DFT results

At the HSE06+D3 level, Al(NH3)2I3 in C2/m shows a volume of the unit cell (24 atoms) of 396.0 Å³.

According to GGA-PBE, ordered Ta0.25Nb0.75N in Pmm2 has a conventional cell volume of 88.18 Å³ and a number of atoms in the cell of 8.

According to r²SCAN+rVV10, Pb3Po2Se in P-3m1 has a volume of the conventional unit cell of 201.8 Å³ and a number of atoms in the cell of 6.

According to r²SCAN, Y2Rh in I4/mcm has a conventional cell volume of 295.7 Å³ and a number of formula units Z of 4.

At the r²SCAN+rVV10 level, SrBi2Se4 in I-42d shows a cell volume V of 810.3 Å³, a number of atoms in the cell of 28 and a volume per atom of 28.94 Å³.

According to r²SCAN, NaLaRu3OsAs4 in P2 has a cell volume V (Z = 1) of 188.2 Å³.

At the GGA-PBEsol level, RaAuSeF in P4/nmm shows a volume of the unit cell of 180.0 Å³ and a number of atoms in the cell of 8.

According to HSE, LaCuAu2 in Cmcm has a unit cell volume (Z = 4) of 348.2 Å³.